{"formula": "HgGa4P4Se", "sg": "R3m", "xc": "DFT (r2SCAN)", "unit cell volume (hexagonal axes, Z = 3) [Å³]": 650.4}
{"formula": "ordered In0.5Al0.5Se", "sg": "R3m", "xc": "DFT (r2SCAN)", "unit cell volume (hexagonal axes) [Å³]": 280.2, "number of atoms in the cell": 12, "volume per atom [Å³]": 23.35}
{"formula": "Cu2SiSe2S", "sg": "Cmc21", "xc": "DFT (r2SCAN)", "unit cell volume [Å³]": 467.5, "number of atoms in the cell": 24, "volume per atom [Å³]": 19.48}
{"formula": "MgZn5S3Se3", "sg": "P3m1", "xc": "DFT (PBE)", "cell volume V [Å³]": 267.3, "number of formula units Z": 1}
{"formula": "Ba23Sr8CaO32", "sg": "P4/mmm", "xc": "r2SCAN0", "conventional cell volume [Å³]": 1272, "number of formula units Z": 1, "volume per atom [Å³]": 19.87}
{"formula": "InPO4", "sg": "I41/amd", "xc": "hybrid DFT (HSE06)", "cell volume (24 atoms) [Å³]": 264.5, "volume per atom [Å³]": 11.02}
{"formula": "La2BiAl3O9", "sg": "Cmmm", "xc": "DFT (PBE)", "unit-cell volume (30 atoms) [Å³]": 329.7}
{"formula": "CoSnCl5F", "sg": "P1", "xc": "HISS", "volume of the unit cell [Å³]": 173.4, "number of formula units Z": 1, "volume per atom [Å³]": 21.68}